DFT results

formula & method & free energy change per solute atom on segregation from the bulk to grain boundaries [eV] & strongest segregation energy [eV] & misfit volume ΔV [Å³] \\
\hline
Tc impurity in Ti at T = 850 K & r²SCAN & -0.861 & -0.871 & -4.184 \\